formula & symmetry & method & result \\
\hline
Pt$_2$S$_3$Se & P2/m & HSE06+D3 & cell volume 231.3 Å³; number of formula units Z 2 \\
calcium hexafluorophosphate & P$\bar{4}$m2 & r2SCAN+rVV10 & cell volume (Z = 1) 190.3 Å³; volume per atom 12.69 Å³ \\